DFT results

| formula | space group | method | result |
|---|---|---|---|
| orthorhombic Ba3CrO6 | Cmc21 | r²SCAN | E_above_hull 18 meV atom⁻¹; E_coh 5.30 eV per atom; density ρ 4.61 g cm⁻³ |
| triclinic C28H24Cd2N6O12 | P-1 | r2SCAN+rVV10 | E_above_hull 274 meV atom⁻¹; E_coh 4.99 eV per atom; density ρ 2.08 g cm⁻³ |
| triclinic C12H12Cl2N2O3 | P-1 | r2SCAN+rVV10 | E_above_hull 325 meV atom⁻¹; E_coh 4.78 eV per atom; density ρ 1.61 g cm⁻³ |
| rhombohedral Rb2MgVBr6 | R-3m | r2SCAN+U+rVV10 | E_above_hull 23 meV atom⁻¹; density ρ 4.03 g cm⁻³ |
| hexagonal CsCmTe2 | P63/mmc | r2SCAN+rVV10 | E_above_hull 0.0 meV atom⁻¹; E_coh 4.06 eV per atom; density ρ 6.57 g cm⁻³; M_tot 0.00 μB per formula unit; heat of formation with spin-orbit effects included -1.562 eV per atom |
| ZnBeTe2 | Cm | r2SCAN+rVV10 | E_above_hull 27 meV atom⁻¹; E_coh 3.12 eV per atom; density ρ 5.43 g cm⁻³; heat of formation with spin-orbit effects included -0.461 eV per atom |
| K2NaNpBr6 | P21/c | r2SCAN+U | E_above_hull 21 meV atom⁻¹; density ρ 3.95 g cm⁻³ |
| trigonal RbCdInCl6 | P312 | r2SCAN+rVV10 | E_above_hull 15 meV atom⁻¹; E_coh 3.07 eV per atom; density ρ 3.17 g cm⁻³ |
| Na4CeDy3S8 | R-3m | r²SCAN | E_above_hull 6 meV atom⁻¹; density ρ 4.38 g cm⁻³; net magnetisation (Dy-4f moments not included) 1 μB per formula unit |
| monoclinic K2AgNpCl8 | P2/m | r2SCAN+U | E_above_hull 69 meV atom⁻¹; density ρ 3.13 g cm⁻³ |
| rhombohedral BiInO3 | R3c | r²SCAN | E_above_hull 31 meV atom⁻¹; E_coh 4.18 eV per atom; density ρ 8.52 g cm⁻³; heat of formation with spin-orbit effects included -1.443 eV per atom |
| monoclinic AgPdSn2F11 | C2/m | r²SCAN | E_above_hull 23 meV atom⁻¹; E_coh 3.77 eV per atom; density ρ 4.88 g cm⁻³; heat of formation with spin-orbit effects included -2.219 eV per atom |